Calculated properties

- 1T-Se2V: RPBE spin moment of V 0.95 μB